Computed values

PBEsol predicts that Y2Zn2Cd (P4/mbm) has a unit cell volume of 218.2 Å³ and a number of formula units Z of 2.

PBE gives Sr2TiMnO6 (P4/mmm) (remark: not the ground state) a unit cell volume (Z = 1) of 118.1 Å³.

MS2 predicts that selenium tetrachloride (C2/c, No. 15) has a unit cell volume of 2457 Å³ and a number of atoms in the cell of 80.

r2SCAN+D3(BJ)-ATM gives ScIn3AlN5 (R3m, No. 160) a unit cell volume (hexagonal axes) of 426.8 Å³ and a number of atoms in the cell of 30.

PBEsol gives iron telluride (Fm-3m, No. 225) (remark: not the ground state) a unit cell volume (8 atoms) of 151.6 Å³ and a volume per atom of 18.95 Å³.

PET-MAD-S 1.6 (machine-learned potential) gives potassium tantalate (Amm2, No. 38) a unit cell volume (Z = 2) of 127.9 Å³ and a volume per atom of 12.79 Å³.

rev-vdW-DF2 predicts that GaAl3Sb4 (Amm2, No. 38) has a unit cell volume of 483.9 Å³ and a number of formula units Z of 2.

GAM gives WTiRu6 (P-6m2, No. 187) a unit cell volume (Z = 1) of 113.8 Å³.

BLYP+D3(BJ) predicts that CaO4Br2 (Ccce, No. 68) has a unit cell volume (28 atoms) of 442.9 Å³.

PBEsol+U gives MgTiO3 (P4mm) a unit cell volume (5 atoms) of 61.26 Å³ and a volume per atom of 12.25 Å³.

r2SCAN gives Cu9Se8 (R3m, No. 160) a unit cell volume (hexagonal axes, Z = 3) of 995.5 Å³.

GFN1-xTB (tight binding) predicts that Ge7C (Pmm2) has a unit cell volume of 169.1 Å³ and a number of atoms in the cell of 8.

MACE-MPA-0 (machine-learned potential) gives Sc4HfNi5 (P4/mmm, No. 123) a unit cell volume of 161.3 Å³, a number of atoms in the cell of 10 and a volume per atom of 16.13 Å³.

PBEsol gives Mo3Mn3Pt2 (P-6m2, No. 187) a unit cell volume (8 atoms) of 108.1 Å³.

HSE06 gives Y4SnSiS2 (I-4m2, No. 119) a unit cell volume of 392.0 Å³, a number of formula units Z of 2 and a volume per atom of 24.50 Å³.

r2SCAN+rVV10 predicts that NpCCl (C2/m, No. 12) has a unit cell volume (12 atoms) of 246.6 Å³.

r2SCAN gives BaSb2Bi (C2/m, No. 12) a unit cell volume (Z = 4) of 599.9 Å³.

BLYP gives Rh5Sn (Cmmm, No. 65) a unit cell volume (12 atoms) of 192.5 Å³ and a volume per atom of 16.04 Å³.

r2SCAN+rVV10 gives cristobalite-like germanium diselenide (I-42d, No. 122) a unit cell volume (Z = 4) of 323.5 Å³.

r2SCAN predicts that Y4Sn3Si (Amm2) has a unit cell volume of 417.6 Å³ and a number of atoms in the cell of 16.

r2SCAN predicts that Nb15Si4N21 (P3m1, No. 156) has a unit cell volume of 432.0 Å³, a number of atoms in the cell of 40 and a volume per atom of 10.80 Å³.

r2SCAN+rVV10 predicts that B4N3Sb (Amm2, No. 38) has a unit cell volume of 484.4 Å³, a number of atoms in the cell of 32 and a volume per atom of 15.14 Å³.

r2SCAN+rVV10 predicts that KAuNpSe3 (Cmcm, No. 63) has a unit cell volume of 639.4 Å³ and a number of atoms in the cell of 24.

r2SCAN+rVV10 predicts that Sr3CaBr8 (I4/mmm, No. 139) has a unit cell volume of 773.9 Å³ and a number of formula units Z of 2.